Q: What does r2SCAN meta-GGA give for HfN (P63/mmc)?
A: The cell volume (Z = 2) is 46.03 Å³ and the volume per atom is 11.51 Å³.

Task: estimate the r2SCAN meta-GGA result for BaSrAgSb (F-43m).
Answer: cell volume (Z = 4) 540.0 Å³

Q: What does r2SCAN meta-GGA give for Cd3ZnS4 (Pm, #6)?
A: The cell volume is 191.0 Å³, the number of formula units Z is 1 and the volume per atom is 23.87 Å³.

Task: estimate the r2SCAN meta-GGA result for YSc2N3 (Immm, #71).
Answer: cell volume (Z = 2) 150.8 Å³

Q: What does r2SCAN meta-GGA give for Nb3NiSi2 (Pmm2, #25)?
A: The cell volume (18 atoms) is 270.7 Å³.

Q: What does DFT (PBEsol) give for Sc2BiAlO6 (R3)?
A: The cell volume (hexagonal axes) is 353.4 Å³ and the number of atoms in the cell is 30.

Task: estimate the PBE+D3(BJ) result for copper(II) iodide (P4/mmm, #123).
Answer: cell volume (3 atoms) 112.0 Å³

Q: What does r2SCAN meta-GGA give for Sr2IrPt3In4 (P-4m2, #115)?
A: The cell volume is 229.7 Å³ and the number of formula units Z is 1.

Q: What does r2SCAN+rVV10 give for ZnTi2GeS6 (Pm)?
A: The cell volume is 413.2 Å³ and the number of formula units Z is 2.

Q: What does DFT (PBEsol) give for NaCaCoH6 (F-43m)?
A: The cell volume is 328.7 Å³ and the number of formula units Z is 4.

Task: estimate the DFT-LDA result for K2ClI (C2/m, #12).
Answer: cell volume 531.7 Å³ and number of formula units Z 4

Q: What does r2SCAN+rVV10 give for WMoSe4 (P-6m2)?
A: The cell volume is 124.0 Å³, the number of atoms in the cell is 6 and the volume per atom is 20.66 Å³.

Task: estimate the r2SCAN meta-GGA result for Na3NbS2Se2 (Fmm2, #42).
Answer: cell volume (Z = 4) 788.1 Å³ and volume per atom 24.63 Å³

Task: estimate the DFT (PBEsol) result for SiGe5C6 (P31m, #157).
Answer: cell volume (12 atoms) 139.4 Å³

Task: estimate the HSE06 hybrid DFT result for Tm2(SO4)3 (Pbcn).
Answer: cell volume 1076 Å³ and number of formula units Z 4

Q: What does HSE06 hybrid DFT give for CsBi3O4I2 (Amm2, #38)?
A: The cell volume (Z = 2) is 516.6 Å³ and the volume per atom is 25.83 Å³.

Q: What does r2SCAN+rVV10 give for RbCuBr4 (P2_1/c, #14)?
A: The cell volume (Z = 2) is 371.0 Å³.

Q: What does rMS-RPBEl give for VSi2 (I4/mmm)?
A: The cell volume is 76.38 Å³ and the number of atoms in the cell is 6.

Q: What does DFT (PBEsol) give for Mn2Fe2Pd3Ni (F222, #22)?
A: The cell volume (Z = 4) is 420.2 Å³.

Task: estimate the r2SCAN meta-GGA result for Zr6Zn4InSn (I4/mmm, #139).
Answer: cell volume 468.6 Å³ and number of atoms in the cell 24

Task: estimate the GFN1-xTB (tight binding) result for InGa2As3 (C222_1, #20).
Answer: cell volume (Z = 4) 580.5 Å³

Q: What does r2SCAN meta-GGA give for lead fluoride (Fm-3m, #225)?
A: The cell volume (12 atoms) is 207.5 Å³ and the volume per atom is 17.29 Å³.

Q: What does MACE-MPA-0 (machine-learned potential) give for BaLa2HfO6 (R3, #146)?
A: The cell volume (hexagonal axes) is 518.2 Å³ and the number of atoms in the cell is 30.

Task: estimate the r2SCAN meta-GGA result for CaZnSi (P6_3/mmc, #194).
Answer: cell volume 126.2 Å³, number of formula units Z 2 and volume per atom 21.04 Å³

Task: estimate the WC result for Ba2SrAu3O6 (C2/m).
Answer: cell volume (Z = 2) 510.6 Å³

Q: What does r2SCAN meta-GGA give for Mg2ZnWO6 (R3)?
A: The cell volume (hexagonal axes) is 318.3 Å³, the number of formula units Z is 3 and the volume per atom is 10.61 Å³.

Task: estimate the AM05 result for Ag2Ga3 (P-3m1, #164).
Answer: cell volume 92.43 Å³, number of formula units Z 1 and volume per atom 18.49 Å³

Q: What does r2SCAN+rVV10 give for ordered AuSe0.5S0.5 (Cm, #8)?
A: The cell volume (8 atoms) is 180.0 Å³ and the volume per atom is 22.50 Å³.

Q: What does DFT (PBEsol) give for LuAuOS (Cmme, #67)?
A: The cell volume is 265.3 Å³, the number of atoms in the cell is 16 and the volume per atom is 16.58 Å³.

Q: What does r2SCAN meta-GGA give for GaAlN2 (P3m1)?
A: The cell volume is 43.58 Å³, the number of formula units Z is 1 and the volume per atom is 10.90 Å³.

Q: What does r2SCAN meta-GGA give for Mn2FeSn3 (Cmmm, #65)?
A: The cell volume (Z = 2) is 232.1 Å³ and the volume per atom is 19.34 Å³.

Q: What does SevenNet-l3i5 (machine-learned potential) give for ordered NiGe0.25Si0.75 (R3, #146)?
A: The cell volume (hexagonal axes) is 285.7 Å³ and the number of atoms in the cell is 24.